{"formula": "tetragonal Ba10CuB5N12", "sg": "P4_2/mnm, no. 136", "xc": "r2SCAN", "volume of the unit cell (Z = 2) [Å³]": 1114, "volume per atom [Å³]": 19.90}
{"formula": "PbSe", "sg": "I4/mmm", "xc": "rev-vdW-DF2", "cell volume V [Å³]": 117.3, "number of formula units Z": 2, "volume per atom [Å³]": 29.34}
{"formula": "hexagonal TiMoS4", "sg": "P-6m2, no. 187", "xc": "GFN1-xTB (tight binding)", "remark": "doubtful: it relaxed to a cell whose proportions differ from the given one's by over 8%", "unit-cell volume (6 atoms) [Å³]": 105.7}
{"formula": "cubic PbZrO3", "sg": "Pm-3m, no. 221", "xc": "LDA", "volume of the conventional unit cell (Z = 1) [Å³]": 69.37}
{"formula": "tetragonal Cu3Au4", "sg": "I4/mmm, no. 139", "xc": "r2SCAN", "conventional cell volume (Z = 2) [Å³]": 209.4}
{"formula": "Zn2SiO4 phase II", "xc": "r2SCAN", "unit cell volume [Å³]": 318.3, "number of atoms in the cell": 28}
{"formula": "tetragonal WSiAs", "sg": "P4/nmm, no. 129", "xc": "PET-MAD-S 1.6 (machine-learned potential)", "unit cell volume (6 atoms) [Å³]": 91.67, "volume per atom [Å³]": 15.28}
{"formula": "cubic In4SnTe4", "sg": "Pa-3, no. 205", "xc": "LDA", "unit cell volume [Å³]": 2340, "number of atoms in the cell": 72}